Calculated properties

Compound; Space group; System; Functional; Remark; Charge-state transition level (1+/1-) referenced to the VBM [eV]; Charge-state transition level (1+/1-) under the CBM [eV]
Cu2CdSiSe2S2; C2; F on Se's site; r2SCAN with HSE06 band edges; further charges may be stable; 1.67; 0.20